Computed values

crystal & space group & functional & E_above_hull [meV per atom] & cohesive energy (E_coh) [eV per atom] & density ρ [g cm⁻³] \\
\hline
VK₂O₂F₃ & Pnma & r²SCAN & 0.0 & 4.75 & 3.10 \\
Y₄N₂S₃ & Pnnm & r²SCAN & 42 & 6.08 & 4.35 \\